With r²SCAN, harmonic, we obtain for the lanthanum protactinium oxide LaPaO4 (No. 141) a ratio of the lowest phonon gap's upper edge to its lower (1 if there is no gap) by r2SCAN of 1.03, a zero-point energy by r2SCAN of 56.4 meV per atom and a vibrational entropy at 298 K by r2SCAN of 133.2 J/(mol K). With PBEsol+DMFT, we obtain for the titanium palladium nickel phosphide Ti3PdNi3P4 (No. 6) an electronic heat capacity coefficient γ of 8.15 mJ/(mol K²). With r2SCAN, we obtain for Sc2TiO5 (Cmc21) a vibrational entropy (50 K) of 4.0 J/(mol K), a vibrational entropy (100 K) of 23.2 J/(mol K), a vibrational entropy (200 K) of 78.4 J/(mol K), a vibrational entropy (298 K) of 131.2 J/(mol K), a vibrational entropy (600 K) of 248.8 J/(mol K) and a vibrational entropy (1000 K) of 345.6 J/(mol K). With r²SCAN+rVV10, we obtain for the potassium thallium gold telluride KTlAu2Te2 (No. 164) an energy above hull of 10 meV/atom, a cohesive energy of 3.11 eV/atom, a states at Fermi level of 0.02 per eV per atom, an unenhanced Sommerfeld coefficient of 0.36 mJ/(mol K²), a density of 8.30 g/cm³ and a formation energy with spin-orbit coupling of -0.425 eV/atom. With PBEsol+DMFT, we obtain for Ti3GeN2 (No. 194) an electronic heat capacity coefficient γ of 7.536 mJ/(mol K²). Calculations on TiTa7 intermetallic (No. 123) with PBEsol+DMFT yield an electronic heat capacity coefficient γ of 31.000 mJ/(mol K²). With r2SCAN, we obtain for Ti3Pt2Zn (Pmma) an energy above hull of 42 meV/atom, a cohesive energy of 5.24 eV/atom, a states at Fermi level of 0.40 per eV per atom, an unenhanced Sommerfeld coefficient of 5.70 mJ/(mol K²), a density of 10.79 g/cm³ and a formation energy with spin-orbit coupling of -0.753 eV/atom. Calculations on the sodium niobium rhenium oxide Na2NbReO6 (No. 14) with r2SCAN yield an energy above hull of 16 meV/atom, a cohesive energy of 5.61 eV/atom, a states at Fermi level of 0.20 per eV per atom, an unenhanced Sommerfeld coefficient of 4.8 mJ/(mol K²), a density of 6.07 g/cm³ and a formation energy with spin-orbit coupling of -2.287 eV/atom. Calculations on the chromium manganese arsenide Cr3MnAs4 (No. 10) with r2SCAN yield an energy above hull of 2 meV/atom, a cohesive energy of 3.56 eV/atom, a states at Fermi level of 0.25 per eV per atom, an unenhanced Sommerfeld coefficient of 4.64 mJ/(mol K²) and a density of 6.17 g/cm³. With r2SCAN, we obtain for NaTl-type LiCd an energy above hull of 0.0 meV/atom, a cohesive energy of 1.59 eV/atom, a states at Fermi level of 0.31 per eV per atom, an unenhanced Sommerfeld coefficient of 1.48 mJ/(mol K²) and a density of 5.34 g/cm³. Calculations on Ge3HfO8 (No. 12) with PBEsol yield a lowest optical phonon at the zone centre (negative if imaginary) of 74.76 cm⁻¹, a mean linear thermal expansion coefficient at 300 K of 4.188 10⁻⁶/K, a mean Grüneisen parameter at 300 K of 0.948, a heat capacity at constant pressure at 300 K of 218.0 J/(mol K) and an entropy at 298.15 K of 196.2 J/(mol K). Experiment gives Co2B (I4/mcm) a heat capacity of 58.98 J/(mol K) (298 K). With r²SCAN, quasi-harmonic to first order, at constant pressure, with the electrons' part, if any, we obtain for the cobalt boride Co2B (No. 140) a heat capacity at constant pressure at 300 K by r2SCAN of 63.6 J/(mol K). With r²SCAN+U, we obtain for the lanthanum manganese americium oxide La3Mn4AmO12 (No. 6) an energy above hull of 10 meV/atom, a states at Fermi level of 0.11 per eV per atom, an unenhanced Sommerfeld coefficient of 5.4 mJ/(mol K²), a density of 7.36 g/cm³ and a formation energy with spin-orbit coupling of -2.938 eV/atom. Calculations on the lanthanum rhodium hydride La4RhH12 (No. 229) with a learned potential, harmonic, on a structure that the potential relaxed and DFT didn't yield a ratio of the lowest phonon gap's upper edge to its lower (1 if there is no gap) by a learned potential of 2.72, a zero-point energy by a learned potential of 119.8 meV per atom and a vibrational entropy at 298 K by a learned potential of 248 J/(mol K). Calculations on LuGaB2O6 (No. 148) with PBEsol yield a mean electronic relative permittivity of 3.624, a mean linear thermal expansion coefficient at 300 K of 4.609 10⁻⁶/K, a mean Grüneisen parameter at 300 K of 0.879, a heat capacity at constant pressure at 300 K of 160.6 J/(mol K), an entropy at 298.15 K of 154.7 J/(mol K) and a long-wavelength refractive index (mean over directions) of 1.904. With PBEsol+DMFT, we obtain for Nb2Fe2In intermetallic (No. 127) an electronic heat capacity coefficient γ of 14.800 mJ/(mol K²).